1. cubic Mg₂GeO₄ in Fd-3m, no. 227, substitutional N impurity at the O site, at the chemical potential limit most favorable to the defect: r²SCAN with HSE06 band edges formation energy with Fermi level at valence band top (charge +1) 1.45 eV, formation energy with Fermi level at valence band top (charge 0) 3.15 eV, formation energy with Fermi level at valence band top (charge -1) 6.30 eV
2. rhombohedral Ba₂BiSbO₆ in R-3, no. 148, substitutional Si impurity at the Sb site, at the chemical potential limit most favorable to the defect: r²SCAN with HSE06 band edges formation energy with Fermi level at valence band top (charge -1) 3.85 eV
3. β-GaS, substitutional Se impurity at the S site, at the chemical potential limit most favorable to the defect: r²SCAN+rVV10 with HSE06 band edges formation energy with Fermi level at valence band top (charge 0) 0.03 eV
4. orthorhombic CdAsP in I2₁2₁2₁, no. 24, As vacancy, at the chemical potential limit most favorable to the defect: r²SCAN with HSE06 band edges formation energy with Fermi level at valence band top (charge +1) 0.80 eV, formation energy with Fermi level at valence band top (charge 0) 1.94 eV, formation energy with Fermi level at valence band top (charge -1) 3.34 eV
5. Ga(IO3)3 in P63, Mg on Ga's site, in equilibrium with the phases into which the crystal would decompose: r²SCAN with HSE06 band edges formation energy with Fermi level at valence band top (charge +1) 0.93 eV, formation energy with Fermi level at valence band top (charge 0) 1.36 eV, formation energy with Fermi level at valence band top (charge -1) 2.69 eV
6. AgInTeSe in Cc, Te on Se's site, in the growth that favours it most: r²SCAN+rVV10 with HSE06 band edges formation energy with Fermi level at valence band top (charge 0) 0.03 eV
7. monoclinic ReI₃ in P2₁/m, no. 11, substitutional O impurity at the I site, 2e site (0.46, 0.25, 0.56), in equilibrium with the decomposition products of the host: r²SCAN+rVV10 with HSE06 band edges formation energy with Fermi level at valence band top (charge 0) 1.37 eV, formation energy with Fermi level at valence band top (charge -1) 2.33 eV
8. trigonal Sc₂In₄O₉ in P-3c1, no. 165, substitutional Sn impurity at the In site, Wyckoff position 4d (1/3, 2/3, 0.31), most favorable growth conditions for the defect: r²SCAN with HSE06 band edges formation energy with Fermi level at valence band top (charge +1) -3.16 eV, formation energy with Fermi level at valence band top (charge 0) 0.82 eV
9. tetragonal Mg₂TiO₄, substitutional N impurity at the O site, 8d (0.26, 0.48, 0.98), at the defect's most favourable chemical potentials: r²SCAN with HSE06 band edges (remark: further charges may be stable) formation energy with Fermi level at valence band top (charge +3) -1.81 eV, formation energy with Fermi level at valence band top (charge +2) -0.66 eV, formation energy with Fermi level at valence band top (charge +1) 1.13 eV, formation energy with Fermi level at valence band top (charge 0) 2.79 eV, formation energy with Fermi level at valence band top (charge -1) 4.86 eV
10. rhombohedral RbPt₂S₃ in R-3m, no. 166, substitutional As impurity at the S site, at the chemical potential limit most favorable to the defect: r²SCAN with HSE06 band edges formation energy with Fermi level at valence band top (charge +1) 0.58 eV, formation energy with Fermi level at valence band top (charge 0) 1.20 eV, formation energy with Fermi level at valence band top (charge -1) 2.32 eV
11. GaAl2N3 in Cc, Si on Ga's site, in the growth that favours it most: r²SCAN with HSE06 band edges formation energy with Fermi level at valence band top (charge +1) -2.64 eV, formation energy with Fermi level at valence band top (charge 0) 1.86 eV
12. orthorhombic LaPS in Pnma, no. 62, substitutional N impurity at the S site, 4c site (0.49, 0.25, 0.68), most favorable growth conditions for this defect: r²SCAN with HSE06 band edges (remark: further charges may be stable) formation energy with Fermi level at valence band top (charge +1) 3.23 eV, formation energy with Fermi level at valence band top (charge -1) 2.66 eV
13. monoclinic Y₂ZnO₄ in C2/m, no. 12, substitutional Al impurity at the Zn site, at the chemical potential limit most favorable to the defect: r²SCAN with HSE06 band edges (remark: further charges may be stable) formation energy with Fermi level at valence band top (charge +1) -2.45 eV, formation energy with Fermi level at valence band top (charge -1) 4.14 eV
14. rhombohedral MgAl₂S₄ in R-3m, no. 166, Al-on-Mg antisite defect, at the chemical potential limit most favorable to the defect: r²SCAN+rVV10 with HSE06 band edges formation energy with Fermi level at valence band top (charge +1) -2.17 eV
15. monoclinic CuCdAlTe₃ in Cm, no. 8, substitutional N impurity at the Te site, 2a site at x = 0.15, y = 0, z = 0.88, growth conditions giving the lowest defect formation energy: r²SCAN+rVV10 with HSE06 band edges formation energy with Fermi level at valence band top (charge 0) 3.38 eV, formation energy with Fermi level at valence band top (charge -1) 3.42 eV
16. monoclinic BaSrMgSi₂O₇ in P2₁, no. 4, substitutional F impurity at the O site, 2a site at x = 0.24, y = 0.69, z = 0.13, growth conditions giving the lowest defect formation energy: r²SCAN with HSE06 band edges formation energy with Fermi level at valence band top (charge +1) -3.11 eV, formation energy with Fermi level at valence band top (charge -1) 7.39 eV
17. rhombohedral GeAs₂Te₄ in R-3m, no. 166, As vacancy, at the chemical potential limit most favorable to the defect: r²SCAN+rVV10 with HSE06 band edges formation energy with Fermi level at valence band top (charge +1) 0.95 eV, formation energy with Fermi level at valence band top (charge 0) 0.25 eV, formation energy with Fermi level at valence band top (charge -1) 0.25 eV, formation energy with Fermi level at valence band top (charge -2) 0.26 eV, formation energy with Fermi level at valence band top (charge -3) 0.27 eV
18. triclinic Ba(AsF₆)₂ in P1, no. 1, substitutional Si impurity at the As site, 1a site at x = 0.9, y = 0.67, z = 0.74, growth conditions giving the lowest defect formation energy: r²SCAN+rVV10 with HSE06 band edges (remark: further charges may be stable) formation energy with Fermi level at valence band top (charge 0) 0.35 eV, formation energy with Fermi level at valence band top (charge -1) 4.73 eV
19. Sn2O(CN2) in Pccn, N on Sn's site, in equilibrium with the phases into which the crystal would decompose: r²SCAN with HSE06 band edges formation energy with Fermi level at valence band top (charge 0) 3.17 eV, formation energy with Fermi level at valence band top (charge -1) 3.18 eV
20. diamond-cubic Ge in Fd-3m, no. 227, substitutional F, at the chemical potential limit most favorable to the defect: r²SCAN with HSE06 band edges (remark: further charges may be stable) formation energy with Fermi level at valence band top (charge +1) 2.84 eV, formation energy with Fermi level at valence band top (charge 0) 2.94 eV, formation energy with Fermi level at valence band top (charge -3) 4.22 eV
21. cubic Mg₃As₂ in Ia-3, no. 206, substitutional Ge impurity at the As site, 8a site at x = 0, y = 0, z = 0, growth conditions giving the lowest defect formation energy: r²SCAN with HSE06 band edges formation energy with Fermi level at valence band top (charge +2) 1.30 eV, formation energy with Fermi level at valence band top (charge +1) 1.00 eV, formation energy with Fermi level at valence band top (charge 0) 1.24 eV, formation energy with Fermi level at valence band top (charge -1) 2.08 eV
22. monoclinic TiSn₉O₂₀ in C2/m, no. 12, substitutional Sb impurity at the Sn site, 4i site at (0.4, 0, 0.9), under the growth conditions most favorable for the defect: r²SCAN with HSE06 band edges formation energy with Fermi level at valence band top (charge +1) -3.01 eV
23. Ga2SiS in I-42d, Si on S's site, in the growth that favours it most: r²SCAN with HSE06 band edges formation energy with Fermi level at valence band top (charge -1) 2.06 eV, formation energy with Fermi level at valence band top (charge -2) 3.08 eV
24. Ba2Si in Pnma, P on Si's site, in the growth that favours it most: r²SCAN with HSE06 band edges (remark: further charges may be stable) formation energy with Fermi level at valence band top (charge +1) -0.20 eV, formation energy with Fermi level at valence band top (charge 0) 0.10 eV